First-principles data

With HSE, we obtain for O vacancy in amorphous Hf2Si2O5N2 (remark: this method missed its lab check in oxides; a learned potential made the glass; only 2 of 6 sites gave a value) a trap level σ over sites (vertical transition -1 → -2, energies from Ev) of 0.28 eV.
Calculations on ordered Ga0.875Al0.125Sb (R3m) with r²SCAN yield an electron band mass of 0.03 mₑ.